crystal	symmetry	method	result
Rn	Fm-3m	PET-MAD-S 1.6+D3(BJ) (machine-learned potential)	unit-cell volume (4 atoms) 266.1 Å³; volume per atom 66.51 Å³
IrAlF$_6$	R-3	PET-OMat-S (machine-learned potential)	cell volume (hexagonal axes, Z = 3) 289.2 Å³
ZrTiN$_2$Cl$_2$	Pmm2	r2SCAN+rVV10	unit cell volume 108.8 Å³; number of formula units Z 1
RbNi$_2$S$_3$	R-3m	r2SCAN+rVV10	unit cell volume (hexagonal axes, 36 atoms) 748.1 Å³
Zr$_6$RhCo$_6$In$_{16}$	Fm-3m	PBE	volume of the unit cell (Z = 4) 2238 Å³; volume per atom 19.29 Å³
In$_5$GaSb$_6$	Cm	r2SCAN	unit cell volume 819.8 Å³; number of atoms in the cell 24
La12Zn3Al	P4/mmm	PBEsol	unit cell volume 458.1 Å³; number of atoms in the cell 16
MoCr$_8$	I4/mmm	PET-OMat-S (machine-learned potential)	conventional cell volume (Z = 2) 217.7 Å³; volume per atom 12.09 Å³
CsZn4SbO7	#186	r2SCAN	unit cell volume (Z = 2) 332.8 Å³
RbCaHfF$_7$	Cmcm	HSE06	cell volume V (Z = 4) 663.6 Å³
LaCuO$_2$	P3m1	PBE	volume of the conventional unit cell (Z = 1) 68.01 Å³
KRbAsOF$_5$	Imm2	AM05	cell volume 315.6 Å³; number of formula units Z 2
Cd$_3$MgZn$_4$S$_5$Se$_3$	Cm	PET-MAD-S 1.6 (machine-learned potential)	unit cell volume 742.6 Å³; number of formula units Z 2
Y$_4$CoIrPd	P2/m	r2SCAN	cell volume V (14 atoms) 311.9 Å³; volume per atom 22.28 Å³
HfPtNi$_2$Al$_4$	R3m	PBEsol	unit cell volume (hexagonal axes) 347.9 Å³; number of atoms in the cell 24
RuRh$_2$Al$_4$	Cmmm	r2SCAN	cell volume (Z = 2) 205.3 Å³